Computed values

| crystal | space group | theory | remark | total spin moment [μB/formula unit] |
|---|---|---|---|---|
| B-tantala | - | r2SCAN | - | 0.00 |
| TcI$_2$F$_2$ | Immm | r2SCAN+rVV10 | - | 0.00 |
| cubic CrKRb$_2$F$_6$ | - | PBEsol | - | 3.0 |
| MnAs2O6 | P-31m | PBEsol | other calculations of this phase find no net moment | 5.00 |
| RuGdCa$_2$O$_6$ | P2$_1$/c | r2SCAN | - | 0.00 |
| Ni$_5$ZrO$_{10}$B$_2$ | Pmc2$_1$ | r2SCAN | the magnetic order is undecided | 2.00 |
| TaBi$_2$YBa$_4$O$_{12}$ | Cm | r2SCAN | - | 0.00 |
| HfCuAg2 | P4 | r2SCAN | - | 0.06 |
| PbBa$_2$O$_3$ | P2$_1$/c | HSE06 | - | 0.00 |
| CuAu3S2 | C2/m | r2SCAN | - | 0.00 |
| Fe$_2$Mn$_3$B$_2$ | Amm2 | r2SCAN | - | 2.19 |
| NaFe4In2SbO12 | Pmma | r2SCANh | - | 0.00 |